DFT results

r²SCAN predicts that CeAgNSe [P4/nmm] has an energy above the convex hull of 36 meV atom⁻¹, an energy of cohesion of 4.79 eV atom⁻¹ and a D<sub>calc</sub> of 7.47 g/cm³. r²SCAN+rVV10 gives MFM-300(In) (C<sub>16</sub>H<sub>8</sub>In<sub>2</sub>O<sub>10</sub>) an energy above the convex hull of 179 meV atom⁻¹, an energy of cohesion of 5.51 eV atom⁻¹ and a D<sub>calc</sub> of 1.31 g/cm³. r²SCAN+U predicts that Co<sub>3</sub>Mn<sub>3</sub>V<sub>2</sub>O<sub>16</sub> [P1] has an energy above the convex hull of 97 meV atom⁻¹ and a D<sub>calc</sub> of 4.85 g/cm³. r²SCAN gives Nd<sub>2</sub>HgO<sub>4</sub> [C2/m] (remark: 4f levels left out) an energy above the convex hull of 0.0 meV atom⁻¹, a D<sub>calc</sub> of 7.85 g/cm³ and a formation energy E<sub>f</sub> calculated with spin–orbit coupling (SOC) of -2.764 eV atom⁻¹.